First-principles data

compound; space group; theory; energy separation to the next valence band of the same spin [eV]
orthorhombic EuSeO3Br; #62; DFT-r2SCAN; 0.00